Calculated properties

crystal  symmetry  method  remark  result
TlFeO2  P1  r2SCAN meta-GGA  -  unit cell volume 277.0 Å³; number of formula units Z 4
magnesium platinum sulfide (MgPt<sub>3</sub>S<sub>8</sub>)  R-3m, rhombohedral  HSE06+D3(BJ)  -  volume of the unit cell (hexagonal axes, Z = 3) 644.9 Å³
Bi<sub>2</sub>O<sub>8</sub>SiSr  P-3, trigonal  WC  -  volume of the unit cell (Z = 1) 164.7 Å³
intermetallic Fe<sub>2</sub>AgAl<sub>3</sub>  P4/mmm, tetragonal  HSE06 hybrid DFT  doubtful  unit-cell volume (Z = 1) 79.39 Å³
scandium aluminum oxide (ScAlO<sub>3</sub>)  R32, rhombohedral  PET-OMAD-S (machine-learned potential)  -  cell volume (hexagonal axes) 301.3 Å³; number of atoms in the cell 30
KO<sub>6</sub>Rb<sub>3</sub>  C2/c, monoclinic  r2SCAN meta-GGA  -  cell volume V (40 atoms) 775.6 Å³; volume per atom 19.39 Å³
copper rhodium selenide (Cu<sub>2</sub>RhSe<sub>4</sub>)  P2/m, monoclinic  r2SCAN meta-GGA  -  unit cell volume (7 atoms) 134.1 Å³; volume per atom 19.16 Å³
NbW2CoB3  Cmcm  r2SCAN meta-GGA  -  cell volume 293.7 Å³; number of atoms in the cell 28
hafnium niobium carbide (HfNb<sub>2</sub>C<sub>2</sub>)  Immm, orthorhombic  r²SCAN+SOC  -  unit cell volume 138.8 Å³; number of formula units Z 2; volume per atom 13.88 Å³
GaPON2  C2/m  HSE06 hybrid DFT  -  volume of the unit cell 187.0 Å³; number of atoms in the cell 20
H<sub>6</sub>NO<sub>2</sub>P  Cmme, orthorhombic  r²SCAN+D4  -  unit cell volume 326.8 Å³; number of atoms in the cell 40
NiCuAl  Imma  HSE06 hybrid DFT  -  unit cell volume (Z = 4) 149.9 Å³
Au<sub>2</sub>SbSi  R3m, rhombohedral  rev-vdW-DF2  -  conventional cell volume (hexagonal axes, Z = 3) 251.1 Å³; volume per atom 20.92 Å³
AgC<sub>2</sub>F<sub>6</sub>O<sub>6</sub>S<sub>2</sub>  P-1, triclinic  r²SCAN+D3(BJ)  -  unit cell volume (17 atoms) 229.6 Å³; volume per atom 13.51 Å³
AuCrO2  P63/mmc  HSE06 hybrid DFT  not the ground state  volume of the unit cell (Z = 2) 96.09 Å³; volume per atom 12.01 Å³
Sr3ZrHf2O9  Cmmm  DFT (PBEsol)  -  cell volume 416.1 Å³; number of formula units Z 2; volume per atom 13.87 Å³